First-principles data

In3AsSe3 (Pmn21) (at T = 300 K) was studied in r2SCAN+rVV10, where its lattice thermal conductivity κ_L in the a direction equals 4.3 W m⁻¹ K⁻¹, its κ_L along b equals 1.2 W m⁻¹ K⁻¹ and its κ_L along c equals 1.7 W m⁻¹ K⁻¹.

The (100) surface of lacunar spinel GaMo4Se8 (top layer 4 Se, then 2 Mo) was studied in DFT-r2SCAN, where its surface energy equals 0.38 J/m2.

ZrFe2B2 (I4/mmm) was studied in DFT-r2SCAN, where its elastic tensor component C11 equals 346 GPa, its elastic tensor component C12 equals 243 GPa, its elastic tensor component C13 equals 95.4 GPa, its elastic tensor component C33 equals 442 GPa, its elastic tensor component C44 equals 163 GPa and its elastic tensor component C66 equals 238 GPa.

Within DFT-r2SCAN, PbFCl-type LaSF is found to have a dimensionless Fröhlich coupling strength for electrons of 1.74, an electron polaron binding energy of 75 meV, an electron polaron effective mass of 0.68 m_e, a hole polaron coupling constant (Froehlich alpha) of 3.08, a hole polaron binding energy of 135 meV and a mean longitudinal optical phonon energy of 42 meV.

Within DFT-r2SCAN, BaPdAuZn (R3m) is found to have a width of the photon-energy range with hyperbolic dispersion of 0.00 eV and a mean imaginary part of the interband dielectric function from 800 to 2500 nm of 37.

Within r2SCAN+rVV10 with HSE06 band edges, the BN(0001) [P63/mmc]/FeSi(110) [P213] heterojunction is found to have a hole barrier from BN into FeSi of -1.30 eV and an electron barrier from FeSi into BN of 2.76 eV.

Within DFT-r2SCAN, Ru2PdGa3 (Cmmm) is found to have a shortest Ru–Ga distance of 2.56 Å and a shortest Pd–Ga distance of 2.60 Å.

amorphous C64Si36 (2.043 g/cm3) was studied in r2SCAN+rVV10 (remark: a learned potential made the glass; this method failed its lab check; its conductivities tend to be low), where its 100 K thermal conductivity by the Allen-Feldman (AF) method equals 0.369 W m⁻¹ K⁻¹, its 150 K thermal conductivity by the Allen-Feldman (AF) method equals 0.562 W m⁻¹ K⁻¹, its 200 K thermal conductivity by the Allen-Feldman (AF) method equals 0.699 W m⁻¹ K⁻¹, its 250 K thermal conductivity by the Allen-Feldman (AF) method equals 0.794 W m⁻¹ K⁻¹, its 400 K thermal conductivity by the Allen-Feldman (AF) method equals 0.944 W m⁻¹ K⁻¹ and its 500 K thermal conductivity by the Allen-Feldman (AF) method equals 0.992 W m⁻¹ K⁻¹.

Within DFT-PBEsol, Mg2Cd3ZnTe6 (C222) is found to have a lowest zone-center optical phonon frequency (negative if imaginary) of 36.76 cm^-1.

Zr2NiRuSb2 (I-42d) was studied in DFT-HSE06, where its calculated smallest direct gap equals 1.13 eV, its calculated band gap including spin-orbit coupling equals 0.83 eV and its calculated smallest direct gap including spin–orbit coupling (SOC) equals 1.12 eV.

Within vdW-DF3-opt1, InVO4 (I41/a) (fixed ScVO4 cell) is found to have a lowest zone-center optical phonon frequency (negative if imaginary) of 139.2 cm^-1.

the BaO(100) [Fm-3m]/YOF(0001) [R-3m] heterojunction was studied in r2SCAN+rVV10 with HSE06 band edges, where its hole barrier from BaO into YOF equals 3.46 eV and its electron barrier from YOF into BaO equals 0.03 eV.

CrMn on an amorphous HfO2 substrate was studied in r2SCAN with HSE06 band edges (remark: a learned potential made the glass; doubtful), where its φ_Bp equals 3.876 eV.

Sc3AgC (I4/mcm) was studied in DFT-r2SCAN, where its wavelength at the reflectance minimum equals 700 nm and its dip reflectance equals 37 %.

Ca2Pt2O7 (Fd-3m) was studied in DFT-r2SCAN, where its reflectivity for light of wavelength 450 nm equals 24 %, its reflectivity for light of wavelength 550 nm equals 17 %, its reflectivity for light of wavelength 633 nm equals 14 % and its reflectivity for light of wavelength 650 nm equals 13 %.

Within DFT-r2SCAN, Sr2N2F (C2/c) is found to have a calculated energy gap of 0.00 eV.

Sc2Ga3Al (Fmmm) was studied in DFT-r2SCAN, where its formation energy equals -0.59 eV per atom.

Mg2Ni3Si5 (Cmc21) was studied in DFT-r2SCAN, where its worst-axis ρ_0λ equals 47.7 ×10⁻¹⁶ Ω m².

Within DFT-HSE06, SrTeF6 (Fm-3m) is found to have a formation energy of -2.83 eV per atom.

Within r2SCAN+rVV10, the (100) surface of Ag2TeS (Cmc21) (4.4 Å thick) is found to have an E_vac − E_VBM of 5.16 eV.

breathing pyrochlore CuInCr4Se8 (parallel spins) was studied in DFT (LDA), where its average DOS within approximately ±0.4 eV of the Fermi level equals 0.293 states/eV per atom, its spin polarization around the Fermi energy equals 71.36 % and its maximum local spin moment equals 2.727 Bohr magnetons.

I4/mmm TaNi2(001) on Fm-3m MgO(100) was studied in r2SCAN+rVV10, where its d_min (film–substrate) equals 2.10 Å and its interfacial dipole energy equals 2.38 eV.

Within r2SCAN+U+rVV10 shifted to the HSE06 gap, CsPb2MnCl8 (P-1) is found to have a calculated blueshift of the absorption onset from the bandgap of 0.32 eV, a lowest photon energy with direct absorption coefficient α_dir ≥ 10 μm⁻¹ of 4.53 eV, a coefficient of direct absorption for 589 nm light of 0.00 per μm and a theoretical maximum power conversion efficiency of a 0.5 μm thick solar cell from direct absorption of 11.5 %.

Within DFT-r2SCAN, PrSF (P4/nmm) (at T = 600 K) is found to have a frequency at which the normalised accumulated lattice thermal conductivity for 100 nm crystallites reaches 50% of 78 cm^-1 and a frequency at which the normalised accumulated lattice thermal conductivity for 100 nm crystallites reaches 90% of 208 cm^-1.

P21212 Pd7Se4(010) on Pm-3m LaPb3(100) was studied in r2SCAN+rVV10, where its d_min (film–substrate) equals 2.63 Å.

Within HSE06 + SOC, ZnAlSbTe (R3m) is found to have a Seebeck coefficient along a at zero doping and T = 900 K of -262 μV K⁻¹ and an undoped thermopower at 900 K with ∇T along c of -362 μV K⁻¹.

Within DFT-HSE06, CaTiIrIn (F-43m) is found to have a calculated energy gap of 1.24 eV.

Within DFT-HSE06, PdGe2Si21O48 (C2) is found to have a calculated energy gap of 2.12 eV.

Within anisotropic Eliashberg theory in r2SCAN, Ba2RhCu (P63/mmc) is found to have a T_c (anisotropic Eliashberg, r2SCAN, any SOC correction included) of 0.0 K.

The (10-2) surface of Na2Si2O5 (P21/c) (top layer Na, then 2 O, from the bulk band edges) was studied in DFT-r2SCAN, where its E_vac − E_VBM equals 6.72 eV.

Within r2SCAN+rVV10 with HSE06 band edges, Pnma Co2Si(100) on Pnma Sb2S3(101) (remark: this method failed a lab check: a barrier's change between two metals on one substrate) is found to have a φ_Bn of 0.97 eV and a φ_Bp of 0.81 eV.

Within DFT-r2SCAN, Ba2Re6S11 (R-3c) is found to have a mean Ba Bader volume of 26.2 Å³, a mean Re Bader volume of 13.4 Å³ and a mean S Bader volume of 23.9 Å³.